First-principles data

Compound & Symmetry & System & Method & Result \\
\hline
CsPbB$_3$F$_{12}$ & Cm & - & r²SCAN & occupation n_5p per Cs atom 6.0; occupied Cs 5p band center relative to the valence band maximum -4.02 eV; occupation n_6s per Pb atom 1.9; occupied Pb 6s band center relative to the valence band maximum -3.25 eV; occupation n_6p per Pb atom 0.6; occupied Pb 6p band center relative to the valence band maximum -2.96 eV \\
AlB2-type MgB$_2$ & P6/mmm & Y atom occupying a Mg lattice site, 1 in 8 & LDA+SOC & N(E) within ~0.4 eV of E$_F$ 0.206 states/eV per atom \\